Calculated properties

Compound	Space group	System	Functional	AIMD crystal volume at 1300 K [Å3/atom]
Zr7La8SrN16	P-1	temperature: 1300, phases: crystal	r²SCAN	15.74